Computed values

tetragonal HoZrSb (I4/mmm) was studied in r²SCAN+rVV10, where its total magnetization excluding 4f moments equals 0.18 μB per formula unit, its magnetization excluding 4f moments equals 0.029 T and its spin polarization P at E_F (%, excl. 4f moments) equals -8.